Calculations on FeAlF$_5$ in No. 71 with r2SCAN+U yield a net moment of 0.00 μB/atom.

With HSE06 + spin-orbit coupling, we obtain for holes in Li2TaO3 in C2/m a Seebeck coefficient at 300 K (doping 1e+18 per cm³) of 595 μV/K, a Seebeck coefficient at 300 K (doping 1e+19 per cm³) of 398 μV/K, a Seebeck coefficient at 300 K (doping 1e+20 per cm³) of 208 μV/K and a Seebeck coefficient at 300 K (doping 1e+21 per cm³) of 71 μV/K.

Calculations on MnNi$_5$ in No. 65 (compare: mixture) with LDA yield a volume in LDA of 10.22 Å³ per atom, a formation energy in LDA of -0.009 eV per atom and a largest moment on an atom in LDA of 2.62 μB.

With r2SCAN, we obtain for Y$_2$NiSi in No. 11 a resistivity times mean free path along worst axis of 125 ×10⁻¹⁶ Ω m².

Calculations on InBP$_2$ in No. 160 (+1.2% axial strain in the [1$\bar{1}$00] direction) with r2SCAN yield a calculated band gap of 0.21 eV.

Calculations on YSi$_3$ in No. 139 with r2SCAN (remark: without LO-TO splitting) yield a top optical phonon of 404 cm-1.

Calculations on La$_3$Y$_2$Sn$_3$ in No. 193 with r2SCAN yield a shear modulus of 32.7 GPa, a Young's modulus of 81.0 GPa, a Poisson ratio of 0.24, a density of 6.13 g/cm³, a hydrostatic bulk modulus of 51.1 GPa and a universal anisotropy index of 0.17.

With r2SCAN, we obtain for EuCuOSe in P4/nmm a net moment of 1.54 μB/atom.

With r2SCAN, we obtain for Mn2Ni3Zn in P4/mmm a plasma frequency of 5.82 eV, a rms Fermi velocity of 6.87 ×10⁵ m/s, a resistivity times mean free path of 12.4 ×10⁻¹⁶ Ω m², a lowest plasma frequency of 5.78 eV, a highest plasma frequency of 5.92 eV and a resistivity times mean free path along best axis of 11.8 ×10⁻¹⁶ Ω m².

With r2SCAN + spin-orbit coupling, we obtain for C$_{34}$H$_{24}$Cl$_2$O$_6$ in No. 2 a valence spin splitting of 0.00 meV, a valence spin splitting coefficient α of 0.00 eV Å, a conduction spin splitting of 0.00 meV and a conduction spin splitting coefficient α of 0.00 eV Å.

With r2SCAN, we obtain for ZnV$_2$Te$_2$O$_{10}$ in No. 2 an electron density of states mass of 9.1 m_e, an effective density of conduction states at 300 K of 6.9e+20 per cm³, a distance to the next conduction band of 0.15 eV, a hole mass of 1.6 m_e, a hole density of states mass of 2.3 m_e and an effective density of valence states at 300 K of 9e+19 per cm³.

Calculations on CuPtPSe$_2$ in No. 36 with r2SCAN yield an interband onset of 0.38 eV, a sunlight absorbed by an opaque piece of 55 %, a daylight through a 10 nm film of 24 %, a width of hyperbolic range of 0.00 eV and a mean interband ε2 from 800 to 2500 nm of 12.

Calculations on SrRuVO$_6$ in No. 143 (T/K = 600) with r2SCAN yield a lattice thermal conductivity of 2.4 W/(m K), an isotopically pure lattice thermal conductivity of 2.4 W/(m K), a lattice thermal conductivity in 100 nm grains of 2.1 W/(m K), a lattice thermal diffusivity of 0.85 mm²/s, an isochoric heat capacity of 2.86 MJ/(m³ K) and a heat capacity weighted anharmonic linewidth percent of frequency of 6.2.

Calculations on Zr$_2$Ir$_3$Pt$_3$ in No. 47 with r2SCAN yield a reflectance (450 nm) of 58 %, a reflectance (550 nm) of 50 %, a reflectance (633 nm) of 50 % and a reflectance (650 nm) of 50 %.

Calculations on the (0001) surface of Y4Hf5N10 in R-3m with PBEsol yield a surface energy of 0.47 J/m2.

Calculations on body-centered cubic magnesium metal with r2SCAN yield an electron phonon coupling lambda of 0.43, a superconducting temperature of 0.10 K, a superconducting temperature anisotropic of 0.15 K, a superconducting temperature by McMillan's formula of 0.21 K, a superconducting temperature by Allen and Dynes formula of 0.22 K and a superconducting gap of 0.016 meV. As measured, Mg (P63/mmc) has an electron–phonon coupling constant of 0.35 (empirical, from tunnelling, Tc and specific heat).